Calculated properties

Within r2SCAN, Y$_2$TiAl$_3$ [#166] is found to have a magnetic moment of 0.00 μB per formula unit.
Within r²SCANh, Ca$_3$Sb$_2$ [#164] is found to have a magnetic moment of 0.00 μB per formula unit.